DFT results

Calculations on a tetragonal Zr₃GeO₈(001)/W(100) [Im-3m] junction with r2SCAN+rVV10 (remark: this method missed its lab check) yield a film material's bulk static relative permittivity normal to the interface of 15.7 and an ion-clamped dielectric constant of the film's bulk crystal perpendicular to the film plane of 4.56.
Calculations on a tetragonal MgF₂(110)/cubic TaC(100) junction with r2SCAN+rVV10 (remark: this method missed its lab check) yield a film material's bulk static relative permittivity normal to the interface of 5.29 and an ion-clamped dielectric constant of the film's bulk crystal perpendicular to the film plane of 1.96.
With r2SCAN+rVV10, we obtain for a monoclinic Nb₂O₅(100)/hexagonal WN(0001) junction (remark: this method missed its lab check) a film material's bulk static relative permittivity normal to the interface of 39.3 and an ion-clamped dielectric constant of the film's bulk crystal perpendicular to the film plane of 5.78.